DFT results

Formula; Space group; Method; Energy above hull [meV/atom]; Cohesive energy [eV/atom]; States at Fermi level [per eV per atom]; Unenhanced Sommerfeld coefficient [mJ/(mol K²)]; Density [g/cm³]; Formation energy with spin-orbit coupling [eV/atom]
La4AuC; C2/c; r2SCAN; 87; 4.80; 1.03; 14.58; 7.19; -0.352